Simulation summary

| Crystal | Space group | Case | Functional | Remark | Result |
|---|---|---|---|---|---|
| Ga7Pt3 | Im-3m, #229 | mobile electrons | r²SCAN + spin-orbit coupling | The undoped crystal's own electrons and holes change the coefficient by 10 μV/K or more up to 10²¹ per cm³ at 300 K, up to 10²¹ at 600 K and up to 10²¹ at 900 K, and the second set's often at heavier doping and lower temperature too. Those values, of which some even have their sign reversed, hang on the overlap, and on giving electrons and holes the same relaxation time. HSE06 gives these bands no gap | Seebeck coefficient at 900 K (doping 1e+18 per cm³) -1 μV/K; Seebeck coefficient at 900 K (doping 1e+19 per cm³) -1 μV/K; Seebeck coefficient at 900 K (doping 1e+20 per cm³) 0 μV/K; Seebeck coefficient at 900 K (doping 1e+21 per cm³) 3 μV/K |
| IrSb3 | Im-3 | holes | HSE06 + spin-orbit coupling | - | Seebeck coefficient at 900 K (doping 1e+18 per cm³) 341 μV/K; Seebeck coefficient at 900 K (doping 1e+19 per cm³) 184 μV/K; Seebeck coefficient at 900 K (doping 1e+20 per cm³) 80 μV/K |
| Sn2Ba3O7 | Cmmm, #65 | mobile electrons | HSE06 + spin-orbit coupling | - | Seebeck coefficient at 900 K (doping 1e+18 per cm³) -495 μV/K; Seebeck coefficient at 900 K (doping 1e+19 per cm³) -300 μV/K; Seebeck coefficient at 900 K (doping 1e+20 per cm³) -126 μV/K |
| Sn2RbBr5 | I4/mcm, #140 | positive charge carriers (holes) | HSE06 + spin-orbit coupling | - | Seebeck coefficient at 900 K (doping 1e+18 per cm³) 773 μV/K; Seebeck coefficient at 900 K (doping 1e+19 per cm³) 575 μV/K; Seebeck coefficient at 900 K (doping 1e+20 per cm³) 377 μV/K; Seebeck coefficient at 900 K (doping 1e+21 per cm³) 178 μV/K |
| AlLuO3 | I4/mcm, #140 | mobile electrons | HSE06 + spin-orbit coupling | - | Seebeck coefficient at 900 K (doping 1e+18 per cm³) -590 μV/K; Seebeck coefficient at 900 K (doping 1e+19 per cm³) -392 μV/K; Seebeck coefficient at 900 K (doping 1e+20 per cm³) -202 μV/K; Seebeck coefficient at 900 K (doping 1e+21 per cm³) -63 μV/K |
| orthorhombic Ag2SO4 | Fddd, #70 | mobile electrons | HSE06 + spin-orbit coupling | - | Seebeck coefficient at 900 K (doping 1e+18 per cm³) -543 μV/K; Seebeck coefficient at 900 K (doping 1e+19 per cm³) -346 μV/K; Seebeck coefficient at 900 K (doping 1e+20 per cm³) -163 μV/K |
| BaTiP2O8 | C2/m, #12 | mobile electrons | HSE06 + spin-orbit coupling | - | Seebeck coefficient at 900 K (doping 1e+18 per cm³) -792 μV/K; Seebeck coefficient at 900 K (doping 1e+19 per cm³) -594 μV/K; Seebeck coefficient at 900 K (doping 1e+20 per cm³) -395 μV/K; Seebeck coefficient at 900 K (doping 1e+21 per cm³) -194 μV/K |
| Ba7Cl2F12 | P-6 | holes | r²SCAN + spin-orbit coupling | The holes are so heavy that they may hop rather than move in bands, which the calculation assumes | Seebeck coefficient at 900 K (doping 1e+18 per cm³) 796 μV/K; Seebeck coefficient at 900 K (doping 1e+19 per cm³) 598 μV/K; Seebeck coefficient at 900 K (doping 1e+20 per cm³) 400 μV/K; Seebeck coefficient at 900 K (doping 1e+21 per cm³) 205 μV/K |
| SnIn2Te4 | I-4, #82 | mobile electrons | r²SCAN + spin-orbit coupling | The undoped crystal's own electrons and holes change the coefficient by 10 μV/K or more up to 10¹⁸ per cm³ at 600 K and up to 10¹⁹ at 900 K, and the second set's often at heavier doping and lower temperature too. Those values hang on the gap, and on giving electrons and holes the same relaxation time. r2SCAN usually makes a gap too narrow. HSE06 gives these bands a gap of 0.66 eV | Seebeck coefficient at 900 K (doping 1e+18 per cm³) -55 μV/K; Seebeck coefficient at 900 K (doping 1e+19 per cm³) -191 μV/K; Seebeck coefficient at 900 K (doping 1e+20 per cm³) -164 μV/K; Seebeck coefficient at 900 K (doping 1e+21 per cm³) -108 μV/K |
| MoHgO4 | C2/c, #15 | positive charge carriers (holes) | HSE06 + spin-orbit coupling | - | Seebeck coefficient at 900 K (doping 1e+18 per cm³) 761 μV/K; Seebeck coefficient at 900 K (doping 1e+19 per cm³) 563 μV/K; Seebeck coefficient at 900 K (doping 1e+20 per cm³) 366 μV/K; Seebeck coefficient at 900 K (doping 1e+21 per cm³) 176 μV/K |
| ZnCdTeSe | R3m, #160 | positive charge carriers (holes) | r²SCAN + spin-orbit coupling | - | Seebeck coefficient at 900 K (doping 1e+18 per cm³) 590 μV/K; Seebeck coefficient at 900 K (doping 1e+19 per cm³) 402 μV/K; Seebeck coefficient at 900 K (doping 1e+20 per cm³) 224 μV/K; Seebeck coefficient at 900 K (doping 1e+21 per cm³) 89 μV/K |
| beta-Sr2SiO4 | - | positive charge carriers (holes) | HSE06 + spin-orbit coupling | - | Seebeck coefficient at 900 K (doping 1e+18 per cm³) 827 μV/K; Seebeck coefficient at 900 K (doping 1e+19 per cm³) 629 μV/K; Seebeck coefficient at 900 K (doping 1e+20 per cm³) 430 μV/K; Seebeck coefficient at 900 K (doping 1e+21 per cm³) 234 μV/K |
| SnAu2F8 | P-1, #2 | mobile electrons | r²SCAN + spin-orbit coupling | - | Seebeck coefficient at 900 K (doping 1e+18 per cm³) -811 μV/K; Seebeck coefficient at 900 K (doping 1e+19 per cm³) -614 μV/K; Seebeck coefficient at 900 K (doping 1e+20 per cm³) -415 μV/K; Seebeck coefficient at 900 K (doping 1e+21 per cm³) -211 μV/K |
| Y3LiSi2O8F2 | C2/c, #15 | mobile electrons | r²SCAN + spin-orbit coupling | - | Seebeck coefficient at 900 K (doping 1e+18 per cm³) -675 μV/K; Seebeck coefficient at 900 K (doping 1e+19 per cm³) -478 μV/K; Seebeck coefficient at 900 K (doping 1e+20 per cm³) -285 μV/K; Seebeck coefficient at 900 K (doping 1e+21 per cm³) -121 μV/K |
| MgLaNaTeO6 | P2_1/m, #11 | mobile electrons | HSE06 + spin-orbit coupling | - | Seebeck coefficient at 900 K (doping 1e+18 per cm³) -547 μV/K; Seebeck coefficient at 900 K (doping 1e+19 per cm³) -350 μV/K; Seebeck coefficient at 900 K (doping 1e+20 per cm³) -166 μV/K |
| PdBaAs2 | Cmcm, #63 | positive charge carriers (holes) | HSE06 + spin-orbit coupling | - | Seebeck coefficient at 900 K (doping 1e+18 per cm³) -1 μV/K; Seebeck coefficient at 900 K (doping 1e+19 per cm³) -1 μV/K; Seebeck coefficient at 900 K (doping 1e+20 per cm³) 0 μV/K; Seebeck coefficient at 900 K (doping 1e+21 per cm³) 0 μV/K |
| Mo3CsS3 | P6_3/m, #176 | positive charge carriers (holes) | r²SCAN + spin-orbit coupling | The undoped crystal's own electrons and holes change the coefficient by 10 μV/K or more up to 10²⁰ per cm³ at 300 K, up to 10²⁰ at 600 K and up to 10²⁰ at 900 K, and the second set's often at heavier doping and lower temperature too. Those values, of which some even have their sign reversed, hang on the gap, and on giving electrons and holes the same relaxation time. r2SCAN usually makes a gap too narrow. HSE06 gives these bands a gap of 0.02 eV | Seebeck coefficient at 900 K (doping 1e+18 per cm³) -3 μV/K; Seebeck coefficient at 900 K (doping 1e+19 per cm³) -3 μV/K; Seebeck coefficient at 900 K (doping 1e+20 per cm³) -6 μV/K |
| CaB2F8 | C2/m, #12 | mobile electrons | HSE06 + spin-orbit coupling | - | Seebeck coefficient at 900 K (doping 1e+18 per cm³) -590 μV/K; Seebeck coefficient at 900 K (doping 1e+19 per cm³) -393 μV/K; Seebeck coefficient at 900 K (doping 1e+20 per cm³) -203 μV/K; Seebeck coefficient at 900 K (doping 1e+21 per cm³) -63 μV/K |
| In2S3 | Cmc21 | electrons | HSE06 + spin-orbit coupling | - | Seebeck coefficient at 900 K (doping 1e+18 per cm³) -424 μV/K; Seebeck coefficient at 900 K (doping 1e+19 per cm³) -232 μV/K; Seebeck coefficient at 900 K (doping 1e+20 per cm³) -81 μV/K |
| SnZnAsP | I2_12_12_1, #24 | mobile electrons | r²SCAN + spin-orbit coupling | The undoped crystal's own electrons and holes change the coefficient by 10 μV/K or more up to 10¹⁸ per cm³ at 900 K, and the second set's often at heavier doping and lower temperature too. Those values hang on the gap, and on giving electrons and holes the same relaxation time. r2SCAN usually makes a gap too narrow. HSE06 gives these bands a gap of 1.13 eV | Seebeck coefficient at 900 K (doping 1e+18 per cm³) -359 μV/K; Seebeck coefficient at 900 K (doping 1e+19 per cm³) -230 μV/K; Seebeck coefficient at 900 K (doping 1e+20 per cm³) -186 μV/K |
| BaMg(SeO4)2 | R-3 | holes | r²SCAN + spin-orbit coupling | The holes are so heavy that they may hop rather than move in bands, which the calculation assumes | Seebeck coefficient at 900 K (doping 1e+18 per cm³) 890 μV/K; Seebeck coefficient at 900 K (doping 1e+19 per cm³) 691 μV/K; Seebeck coefficient at 900 K (doping 1e+20 per cm³) 493 μV/K; Seebeck coefficient at 900 K (doping 1e+21 per cm³) 296 μV/K |
| Ag2B2SeS3 | C2, #5 | mobile electrons | r²SCAN + spin-orbit coupling | - | Seebeck coefficient at 900 K (doping 1e+18 per cm³) -542 μV/K; Seebeck coefficient at 900 K (doping 1e+19 per cm³) -347 μV/K; Seebeck coefficient at 900 K (doping 1e+20 per cm³) -182 μV/K; Seebeck coefficient at 900 K (doping 1e+21 per cm³) -101 μV/K |
| CdCuAgSiS4 | I-4, #82 | mobile electrons | r²SCAN + spin-orbit coupling | - | Seebeck coefficient at 900 K (doping 1e+18 per cm³) -447 μV/K; Seebeck coefficient at 900 K (doping 1e+19 per cm³) -255 μV/K; Seebeck coefficient at 900 K (doping 1e+20 per cm³) -101 μV/K |
| MoBi2O6 | Cmce, #64 | mobile electrons | r²SCAN + spin-orbit coupling | The undoped crystal's own electrons and holes change the coefficient by 10 μV/K or more up to 10¹⁹ per cm³ at 600 K and up to 10¹⁹ at 900 K, and the second set's often at heavier doping and lower temperature too. Those values hang on the gap, and on giving electrons and holes the same relaxation time. r2SCAN usually makes a gap too narrow | Seebeck coefficient at 900 K (doping 1e+18 per cm³) -207 μV/K; Seebeck coefficient at 900 K (doping 1e+19 per cm³) -222 μV/K; Seebeck coefficient at 900 K (doping 1e+20 per cm³) -167 μV/K |
| Rh6Sn5B2 | P-62m | holes | r²SCAN + spin-orbit coupling | The undoped crystal's own electrons and holes change the coefficient by 10 μV/K or more up to 10²¹ per cm³ at 300 K, up to 10²¹ at 600 K and up to 10²¹ at 900 K, and the second set's often at heavier doping and lower temperature too. Those values hang on the overlap, and on giving electrons and holes the same relaxation time. r2SCAN can close a real gap. HSE06 gives these bands no gap | Seebeck coefficient at 900 K (doping 1e+18 per cm³) 1 μV/K; Seebeck coefficient at 900 K (doping 1e+19 per cm³) 1 μV/K; Seebeck coefficient at 900 K (doping 1e+20 per cm³) 1 μV/K; Seebeck coefficient at 900 K (doping 1e+21 per cm³) 4 μV/K |
| Pb2B2O5 | P1 | electrons | HSE06 + spin-orbit coupling | - | Seebeck coefficient at 900 K (doping 1e+18 per cm³) -678 μV/K; Seebeck coefficient at 900 K (doping 1e+19 per cm³) -480 μV/K; Seebeck coefficient at 900 K (doping 1e+20 per cm³) -284 μV/K; Seebeck coefficient at 900 K (doping 1e+21 per cm³) -98 μV/K |
| WTe2 | P-6m2, #187 | mobile electrons | HSE06 + spin-orbit coupling | - | Seebeck coefficient at 900 K (doping 1e+18 per cm³) -582 μV/K; Seebeck coefficient at 900 K (doping 1e+19 per cm³) -518 μV/K; Seebeck coefficient at 900 K (doping 1e+20 per cm³) -324 μV/K; Seebeck coefficient at 900 K (doping 1e+21 per cm³) -141 μV/K |
| VAgF6 | P4_2/mcm, #132 | mobile electrons | HSE06 + spin-orbit coupling | The electrons are so heavy that they may hop rather than move in bands, which the calculation assumes | Seebeck coefficient at 900 K (doping 1e+18 per cm³) -921 μV/K; Seebeck coefficient at 900 K (doping 1e+19 per cm³) -723 μV/K; Seebeck coefficient at 900 K (doping 1e+20 per cm³) -524 μV/K; Seebeck coefficient at 900 K (doping 1e+21 per cm³) -325 μV/K |
| CdSe | Fm-3m | holes | HSE06 + spin-orbit coupling | - | Seebeck coefficient at 900 K (doping 1e+18 per cm³) -22 μV/K; Seebeck coefficient at 900 K (doping 1e+19 per cm³) 20 μV/K; Seebeck coefficient at 900 K (doping 1e+20 per cm³) 289 μV/K; Seebeck coefficient at 900 K (doping 1e+21 per cm³) 215 μV/K |
| Cu3NaTe2 | R-3m, #166 | mobile electrons | HSE06 + spin-orbit coupling | - | Seebeck coefficient at 900 K (doping 1e+18 per cm³) -461 μV/K; Seebeck coefficient at 900 K (doping 1e+19 per cm³) -299 μV/K; Seebeck coefficient at 900 K (doping 1e+20 per cm³) -198 μV/K |
| SnAg2SrS4 | I222, #23 | positive charge carriers (holes) | HSE06 + spin-orbit coupling | - | Seebeck coefficient at 900 K (doping 1e+18 per cm³) 539 μV/K; Seebeck coefficient at 900 K (doping 1e+19 per cm³) 344 μV/K; Seebeck coefficient at 900 K (doping 1e+20 per cm³) 162 μV/K |
| Ca4TiN4 | P-1 | holes | r²SCAN + spin-orbit coupling | - | Seebeck coefficient at 900 K (doping 1e+18 per cm³) 789 μV/K; Seebeck coefficient at 900 K (doping 1e+19 per cm³) 591 μV/K; Seebeck coefficient at 900 K (doping 1e+20 per cm³) 393 μV/K; Seebeck coefficient at 900 K (doping 1e+21 per cm³) 204 μV/K |